AlBeNd3S7 [#173] was studied in DFT (r2SCAN) (remark: 4f levels left out), where its calculated least direct gap equals 3.32 eV.